Calculated properties

Formula  Symmetry  Functional  abs. cross section per particle volume (small sphere in water, 400–700 nm) [μm²/μm³]  abs. cross section per particle volume (small sphere in water, 700–1350 nm) [μm²/μm³]
SrMg3Ag2  P6/mmm  r2SCAN  25  2.7
Rh7Pd  Fm-3m  r2SCAN  6.4  1.4
ZrRh4Zn2Si  P4/mmm  r2SCAN  11  4.3
La5P4F  I4  r2SCAN+rVV10  9.8  16